Calculated properties

Task: estimate the r2SCAN result for Ti3CoPd2 in P4/mmm (remark: doubtful: it relaxed to a cell whose proportions differ from the given one's by over 8%).
Answer: unit cell volume (Z = 1) 89.29 Å³ and volume per atom 14.88 Å³

Q: What does PBE+D3(BJ) give for Bi₂O₂ICl in No. 31?
A: The unit cell volume is 271.2 Å³ and the number of atoms in the cell is 12.

Q: What does vdW-DF3-opt2 give for Hf₂WAu in No. 123?
A: The unit cell volume is 74.23 Å³, the number of atoms in the cell is 4 and the volume per atom is 18.56 Å³.

Task: estimate the rMS-RPBEl result for Sr₂STe in No. 166.
Answer: unit cell volume (hexagonal axes) 403.8 Å³ and number of atoms in the cell 12

Task: estimate the PBEsol result for TiCuPtAl in No. 216.
Answer: unit cell volume 225.7 Å³ and number of formula units Z 4

Task: estimate the r2SCAN+rVV10 result for PbP₂O₆ in No. 2.
Answer: unit cell volume (Z = 2) 250.0 Å³

Q: What does r2SCAN give for Sr(BF₄)F in No. 4?
A: The unit cell volume (Z = 2) is 214.2 Å³.

Task: estimate the MACE-MPA-0 (machine-learned potential) result for La₂LuNiAl₃Ge₂ in No. 38.
Answer: unit cell volume 377.6 Å³ and number of atoms in the cell 18